DFT results

| Crystal | Space group | Functional | Result |
|---|---|---|---|
| BaCaMg₂In₂ | P3̄m1 | DFT (r2SCAN) | PDOS(EF) of barium 5d orbitals per eV per atom of Ba 0.69; PDOS(EF) of calcium 3d orbitals per eV per atom of Ca 0.38; PDOS(EF) of indium 5s orbitals per eV per atom of In 0.018; PDOS(EF) of indium 5p orbitals per eV per atom of In 0.77 |
| NbRu3Al2 | P4/mmm | DFT (r2SCAN) | PDOS(EF) of niobium 4d orbitals per eV per atom of Nb 0.25; PDOS(EF) of ruthenium 4d orbitals per eV per atom of Ru 0.42; PDOS(EF) of aluminum 3p orbitals per eV per atom of Al 0.14 |
| Ca8Ir2Au | Cm | DFT (r2SCAN) | PDOS(EF) of calcium 3d orbitals per eV per atom of Ca 0.32; PDOS(EF) of iridium 5d orbitals per eV per atom of Ir 0.17; PDOS(EF) of gold 5d orbitals per eV per atom of Au 0.032 |
| Y2Pt3ZnSn4 | P-4m2 | DFT (r2SCAN) | PDOS(EF) of yttrium 4d orbitals per eV per atom of Y 0.64; PDOS(EF) of platinum 5d orbitals per eV per atom of Pt 0.21; PDOS(EF) of zinc 3d orbitals per eV per atom of Zn 0.010; PDOS(EF) of tin 5s orbitals per eV per atom of Sn 0.059; PDOS(EF) of tin 5p orbitals per eV per atom of Sn 0.31 |
| Ti₂Rh₃ | I4/mmm | DFT (r2SCAN) | PDOS(EF) of titanium 3d orbitals per eV per atom of Ti 0.66; PDOS(EF) of rhodium 4d orbitals per eV per atom of Rh 0.61 |
| Ba₈IrPdPt₂ | Cmmm | DFT (r2SCAN) | PDOS(EF) of barium 5d orbitals per eV per atom of Ba 0.38; PDOS(EF) of iridium 5d orbitals per eV per atom of Ir 0.088; PDOS(EF) of palladium 4d orbitals per eV per atom of Pd 0.026; PDOS(EF) of platinum 5d orbitals per eV per atom of Pt 0.032 |
| Ti4C2SeS | P-6m2 | DFT (r2SCAN) | PDOS(EF) of titanium 3d orbitals per eV per atom of Ti 0.46; PDOS(EF) of carbon 2p orbitals per eV per atom of C 0.023; PDOS(EF) of selenium 4p orbitals per eV per atom of Se 0.032; PDOS(EF) of sulfur 3p orbitals per eV per atom of S 0.024 |
| Ti₅Ta₂Rh | Fmm2 | DFT (r2SCAN) | PDOS(EF) of titanium 3d orbitals per eV per atom of Ti 1.14; PDOS(EF) of tantalum 5d orbitals per eV per atom of Ta 1.32; PDOS(EF) of rhodium 4d orbitals per eV per atom of Rh 0.35 |
| PdZr₃S₆ | R3̄ | DFT (r2SCAN) | PDOS(EF) of palladium 4d orbitals per eV per atom of Pd 0.36; PDOS(EF) of zirconium 4d orbitals per eV per atom of Zr 0.14; PDOS(EF) of sulfur 3p orbitals per eV per atom of S 0.064 |
| V₃Pd₁₃ | Amm2 | DFT (r2SCAN) | PDOS(EF) of vanadium 3d orbitals per eV per atom of V 1.42; PDOS(EF) of palladium 4d orbitals per eV per atom of Pd 0.47 |
| VRuPd | Cmc2₁ | DFT (r2SCAN) | PDOS(EF) of vanadium 3d orbitals per eV per atom of V 0.81; PDOS(EF) of ruthenium 4d orbitals per eV per atom of Ru 0.52; PDOS(EF) of palladium 4d orbitals per eV per atom of Pd 0.38 |
| Y₂Ge₉ | Pmmn | DFT (r2SCAN) | PDOS(EF) of yttrium 4d orbitals per eV per atom of Y 0.36; PDOS(EF) of germanium 4s orbitals per eV per atom of Ge 0.050; PDOS(EF) of germanium 4p orbitals per eV per atom of Ge 0.21 |
| Na₂MnTe₃ | C2/m | r2SCAN+rVV10 | PDOS(EF) of manganese 3d orbitals per eV per atom of Mn 0.13; PDOS(EF) of tellurium 5s orbitals per eV per atom of Te 0.008; PDOS(EF) of tellurium 5p orbitals per eV per atom of Te 0.34 |
| Sr₃PtGe₃ | C2/m | DFT (r2SCAN) | PDOS(EF) of strontium 4d orbitals per eV per atom of Sr 0.28; PDOS(EF) of platinum 5d orbitals per eV per atom of Pt 0.30; PDOS(EF) of germanium 4s orbitals per eV per atom of Ge 0.024; PDOS(EF) of germanium 4p orbitals per eV per atom of Ge 0.35 |
| La₆AsTe₃S₂ | C2/m | r2SCAN+rVV10 | PDOS(EF) of lanthanum 5d orbitals per eV per atom of La 0.59; PDOS(EF) of lanthanum 4f orbitals per eV per atom of La 0.11; PDOS(EF) of arsenic 4s orbitals per eV per atom of As 0.003; PDOS(EF) of arsenic 4p orbitals per eV per atom of As 0.058; PDOS(EF) of tellurium 5s orbitals per eV per atom of Te 0.002; PDOS(EF) of tellurium 5p orbitals per eV per atom of Te 0.061 |
| SrRhSb₂ | Cmcm | r2SCAN+rVV10 | PDOS(EF) of strontium 4d orbitals per eV per atom of Sr 0.25; PDOS(EF) of rhodium 4d orbitals per eV per atom of Rh 0.72; PDOS(EF) of antimony 5s orbitals per eV per atom of Sb 0.090; PDOS(EF) of antimony 5p orbitals per eV per atom of Sb 0.37 |
| ScPdAg₂ | F4̄3m | DFT (r2SCAN) | PDOS(EF) of scandium 3d orbitals per eV per atom of Sc 0.90; PDOS(EF) of palladium 4d orbitals per eV per atom of Pd 0.17; PDOS(EF) of silver 4d orbitals per eV per atom of Ag 0.043 |
| CuIn2 | Fm-3m | DFT (r2SCAN) | PDOS(EF) of copper 3d orbitals per eV per atom of Cu 0.079; PDOS(EF) of indium 5s orbitals per eV per atom of In 0.090; PDOS(EF) of indium 5p orbitals per eV per atom of In 0.31 |
| La₂Pd₅P₂ | P4/mmm | DFT (r2SCAN) | PDOS(EF) of lanthanum 5d orbitals per eV per atom of La 0.25; PDOS(EF) of lanthanum 4f orbitals per eV per atom of La 0.028; PDOS(EF) of palladium 4d orbitals per eV per atom of Pd 0.13; PDOS(EF) of phosphorus 3p orbitals per eV per atom of P 0.18 |
| CrB-type YSi | - | DFT (r2SCAN) | PDOS(EF) of yttrium 4d orbitals per eV per atom of Y 0.73; PDOS(EF) of silicon 3p orbitals per eV per atom of Si 0.15 |
| Ca₂MgAu₄Sn₃ | P4̄m2 | DFT (r2SCAN) | PDOS(EF) of calcium 3d orbitals per eV per atom of Ca 0.45; PDOS(EF) of gold 5d orbitals per eV per atom of Au 0.094; PDOS(EF) of tin 5s orbitals per eV per atom of Sn 0.037; PDOS(EF) of tin 5p orbitals per eV per atom of Sn 0.53 |
| FeNi₃Cu₄ | C2/m | DFT (r2SCAN) | PDOS(EF) of iron 3d orbitals per eV per atom of Fe 0.60; PDOS(EF) of nickel 3d orbitals per eV per atom of Ni 0.80; PDOS(EF) of copper 3d orbitals per eV per atom of Cu 0.12 |
| La2Ru2CP2 | C2/m | DFT (r2SCAN) | PDOS(EF) of lanthanum 5d orbitals per eV per atom of La 0.57; PDOS(EF) of lanthanum 4f orbitals per eV per atom of La 0.14; PDOS(EF) of ruthenium 4d orbitals per eV per atom of Ru 0.66; PDOS(EF) of carbon 2p orbitals per eV per atom of C 0.23; PDOS(EF) of phosphorus 3p orbitals per eV per atom of P 0.23 |
| Hf₆CoSi₂ | P6̄2m | DFT (r2SCAN) | PDOS(EF) of hafnium 5d orbitals per eV per atom of Hf 0.90; PDOS(EF) of cobalt 3d orbitals per eV per atom of Co 0.83; PDOS(EF) of silicon 3p orbitals per eV per atom of Si 0.23 |
| Ac₂C₂I | C2/c | r2SCAN+rVV10 | PDOS(EF) of actinium 6d orbitals per eV per atom of Ac 0.42; PDOS(EF) of actinium 5f orbitals per eV per atom of Ac 0.10; PDOS(EF) of carbon 2p orbitals per eV per atom of C 0.29; PDOS(EF) of iodine 5p orbitals per eV per atom of I 0.018 |
| V5Mo4Al | P4/mmm | DFT (r2SCAN) | PDOS(EF) of vanadium 3d orbitals per eV per atom of V 0.58; PDOS(EF) of molybdenum 4d orbitals per eV per atom of Mo 0.35; PDOS(EF) of aluminum 3p orbitals per eV per atom of Al 0.12 |
| La₂PtSn | Amm2 | DFT (r2SCAN) | PDOS(EF) of lanthanum 5d orbitals per eV per atom of La 0.33; PDOS(EF) of lanthanum 4f orbitals per eV per atom of La 0.052; PDOS(EF) of platinum 5d orbitals per eV per atom of Pt 0.10; PDOS(EF) of tin 5s orbitals per eV per atom of Sn 0.016; PDOS(EF) of tin 5p orbitals per eV per atom of Sn 0.46 |
| Ta₄ZnGa | P4/mcc | DFT (r2SCAN) | PDOS(EF) of tantalum 5d orbitals per eV per atom of Ta 0.73; PDOS(EF) of zinc 3d orbitals per eV per atom of Zn 0.035; PDOS(EF) of gallium 4s orbitals per eV per atom of Ga 0.009; PDOS(EF) of gallium 4p orbitals per eV per atom of Ga 0.087 |
| Ca2CuZn4Si3 | P-4m2 | DFT (r2SCAN) | PDOS(EF) of calcium 3d orbitals per eV per atom of Ca 0.27; PDOS(EF) of copper 3d orbitals per eV per atom of Cu 0.080; PDOS(EF) of zinc 3d orbitals per eV per atom of Zn 0.012; PDOS(EF) of silicon 3p orbitals per eV per atom of Si 0.30 |
| YbNbF₇ | P2₁/m | DFT (r2SCAN) | PDOS(EF) of ytterbium 5d orbitals per eV per atom of Yb 0.065; PDOS(EF) of ytterbium 4f orbitals per eV per atom of Yb 3.76; PDOS(EF) of niobium 4d orbitals per eV per atom of Nb 2.57; PDOS(EF) of fluorine 2p orbitals per eV per atom of F 0.11 |
| TiFe₅ | Cmmm | DFT (r2SCAN) | PDOS(EF) of titanium 3d orbitals per eV per atom of Ti 0.46; PDOS(EF) of iron 3d orbitals per eV per atom of Fe 0.57 |
| Pd₈AuBi₂ | C2/m | DFT (r2SCAN) | PDOS(EF) of palladium 4d orbitals per eV per atom of Pd 0.34; PDOS(EF) of gold 5d orbitals per eV per atom of Au 0.16; PDOS(EF) of bismuth 6s orbitals per eV per atom of Bi 0.082; PDOS(EF) of bismuth 6p orbitals per eV per atom of Bi 0.42 |